Crystal  Space group  Theory  Calculated band gap [eV]
KNbWO<sub>6</sub> (potassium niobium tungsten oxide)  Pnma, #62  r2SCAN  3.31